{"formula": "YCu₈In₃", "sg": "R3m", "xc": "r2SCAN meta-GGA", "ΔEf [eV per atom]": -0.16}
{"formula": "Hf₅Co₂Te₂", "sg": "Cmcm", "xc": "r2SCAN meta-GGA", "ΔEf [eV per atom]": -0.53}